Simulation summary

Formula, Symmetry, Functional, Result, measured
LiBH4, Cmc21, DD-RSH-CAM, calculated band gap Eg 10.26 eV, -
PbZnP14, Pnma, DFT (r2SCAN), mass density 3.42 g/cc; cohesive energy 3.34 eV atom⁻¹, -
columbite-type Nb2CdO6, -, DFT (r2SCAN), mass density 5.84 g/cc; E_hull (compound itself excluded from the hull) -46 meV per atom; cohesive energy 6.05 eV atom⁻¹, "density = 5.93 g/cm³ (single crystal, 290 K)"
LaPbSrF7, Cm, PET-MAD, "isochoric thermal pressure coefficient γV (ML potential, 300 K) 1.38 MPa/K", -